DFT results

Within r²SCAN, trigonal RbAlW2O8 (rubidium aluminum tungstate) in P-3m1, #164 is found to have a volume of the conventional unit cell of 201.4 Å³ and a number of atoms in the cell of 12. trigonal Pt2VS6 in P-3m1, #164 was studied in r2SCAN+D3(BJ), where its volume of the conventional unit cell (Z = 1) equals 164.9 Å³. NiAs-type MgSe in P63/mmc was studied in PBEsol, where its volume of the conventional unit cell equals 81.25 Å³ and its number of formula units Z equals 2. Within r²SCAN, tetragonal Mo2C (dimolybdenum carbide) in I41/amd, #141 is found to have a volume of the conventional unit cell (Z = 4) of 147.6 Å³ and a volume per atom of 12.30 Å³. orthorhombic CsH2I in Pmmn, #59 was studied in PBEsol+D3(BJ), where its volume of the conventional unit cell (Z = 2) equals 219.8 Å³. Within MACE-MPA-0+D3(BJ) (machine-learned potential), scheelite-type hafnium orthosilicate in I41/a, #88 is found to have a volume of the conventional unit cell (Z = 4) of 234.3 Å³. Within r2SCAN+rVV10, tetragonal Cu2Ti3Li in P4/nmm, #129 is found to have a volume of the conventional unit cell of 181.8 Å³ and a number of atoms in the cell of 12. orthorhombic VCrMnO4 in Imma, #74 was studied in r2SCAN+U, where its volume of the conventional unit cell equals 306.3 Å³, its number of atoms in the cell equals 28 and its volume per atom equals 10.94 Å³.